Calculated properties

Q: What does r²SCAN+U give for K2FePt2O6 (C2/m)?
A: The m_h* along a is 20 m_e.

Q: What does r2SCAN give for Li3Sm2DyS6 (C2/m)?
A: The effective hole mass along the ab-plane normal is 0.45 m_e, the m*_h,b is 2.3 m_e and the m_h* along a is 2.3 m_e.

Task: estimate the r2SCAN result for ordered Sr0.5Ca0.5O2 (C2/m).
Answer: hole effective mass at 4° from the a axis 1.2 m_e, m*_h,b 4.0 m_e and m_h at 4° to the (001) plane normal 5.4 m_e

Q: What does r2SCAN give for K2LiNbO4 (C2/m)?
A: The m*_h,b is 17 m_e, the m_h at 9° to the (001) plane normal is 20 m_e and the hole effective mass at 9° from the a axis is 36 m_e.

Q: What does r²SCAN+rVV10 give for Cs2LiNp3S8 (P1)?
A: The m_h at 16° to the (100) plane normal is 2.8 m_e and the hole effective mass m_h* at 8° from [010] is 3.8 m_e.

Task: estimate the r²SCAN+rVV10 result for BaAgAuSiTe4 (C2).
Answer: m_h at 14° to the (100) plane normal 0.35 m_e, hole effective mass at 14° from the c axis 0.68 m_e and m*_h,b 0.73 m_e

Task: estimate the r²SCAN+U+rVV10 result for CaFe2Br8 (C2/m).
Answer: m*_h,b 2.0 m_e, m_h* at 3° from [101] 11 m_e and hole effective mass at 24° from the c axis 12 m_e

Q: What does r²SCAN+rVV10 give for Ba3Ce2ZrAs6 (C2/m)?
A: The m*_h,b is 0.81 m_e, the m_h* along a is 0.81 m_e and the effective hole mass along the ab-plane normal is 1.3 m_e.